Computed values

| formula | space group | functional | result |
|---|---|---|---|
| NbIr2Zn | I4/mmm | r2SCAN | ε″ (interband, 3 eV) 30; ε″ (interband, 5 eV) 13 |
| tetragonal SrAgAu2Zn | I-4m2 | r2SCAN | ε″ (interband, 0.5 eV) 35; ε″ (interband, 0.75 eV) 48; ε″ (interband, 1 eV) 37; ε″ (interband, 1.25 eV) 26; ε″ (interband, 1.5 eV) 21; ε″ (interband, 2 eV) 8.0 |
| orthorhombic Sc5AsSe4 | Immm | r2SCAN | ε″ (interband, 3 eV) 4.6; ε″ (interband, 5 eV) 8.8 |
| tetragonal LaAu2Al2 | I4/mmm | r2SCAN | ε″ (interband, 0.5 eV) 46; ε″ (interband, 0.75 eV) 33; ε″ (interband, 1 eV) 28; ε″ (interband, 1.25 eV) 23; ε″ (interband, 1.5 eV) 17; ε″ (interband, 2 eV) 18 |
| tetragonal LaY2MgO | P4/mmm | r2SCAN | ε″ (interband, 3 eV) 7.2; ε″ (interband, 5 eV) 3.4 |
| AgZn4Ga5 | C2/m | r2SCAN | ε″ (interband, 0.5 eV) 186; ε″ (interband, 0.75 eV) 102; ε″ (interband, 1 eV) 67; ε″ (interband, 1.25 eV) 47; ε″ (interband, 1.5 eV) 37; ε″ (interband, 2 eV) 29 |
| ScV2 | I4/mmm | r2SCAN | ε″ (interband, 3 eV) 19; ε″ (interband, 5 eV) 7.9 |
| Ag2HgGeTe4 | I-42m | r²SCAN+rVV10 | ε″ (interband, 3 eV) 7.8; ε″ (interband, 5 eV) 9.2 |
| tetragonal Y2Rh3CuGa4 | P-4m2 | r2SCAN | ε″ (interband, 3 eV) 11; ε″ (interband, 5 eV) 6.8 |
| orthorhombic CaPdAl3 | Pnma | r2SCAN | ε″ (interband, 3 eV) 13; ε″ (interband, 5 eV) 5.7 |
| rhombohedral Y8CN3S4 | R-3m | r2SCAN | ε″ (interband, 3 eV) 2.8; ε″ (interband, 5 eV) 5.0 |
| monoclinic MgSc5N6 | C2/m | r2SCAN | ε″ (interband, 0.5 eV) 15; ε″ (interband, 0.75 eV) 22; ε″ (interband, 1 eV) 6.6; ε″ (interband, 1.25 eV) 3.7; ε″ (interband, 1.5 eV) 2.1; ε″ (interband, 2 eV) 1.5 |
| RbCu4S3 | P4/mmm | r2SCAN | ε″ (interband, 3 eV) 1.6; ε″ (interband, 5 eV) 7.6 |
| BaAu6Si2 | P4/mmm | r2SCAN | ε″ (interband, 3 eV) 11; ε″ (interband, 5 eV) 4.7 |
| tetragonal IrPdAl2 | P4/mmm | r2SCAN | ε″ (interband, 3 eV) 9.7; ε″ (interband, 5 eV) 6.3 |
| tetragonal Hf4WIn3 | P4/mmm | r2SCAN | ε″ (interband, 3 eV) 19; ε″ (interband, 5 eV) 10 |